Calculated properties

Pd9NiMn2 (space group No. 123) by r2SCAN -> average volume per atom 14.6 Å³ per atom
BeZn3S4 (space group No. 215) by r2SCAN -> averaged LO-phonon energy ELO 48 meV
Sc6TeO12 (space group R-3), at 12 GPa by G0W0+BSE -> exciton binding energy (lowest direct state) 0.650 eV, optical reflectivity at a wavelength of 589 nm 12.71 %, refractive index at 589 nm 2.108
Ir2FeHf (space group No. 123) by MACE-MPA-0 (machine-learned potential) -> elastic tensor component C44 115.6 GPa, Poisson's ratio from the Hill-averaged bulk and shear moduli 0.303, longitudinal sound velocity vl (polycrystalline) 4.480 km s⁻¹, polycrystalline shear wave velocity 2.380 km s⁻¹, ΘD (elastic) 319.7 K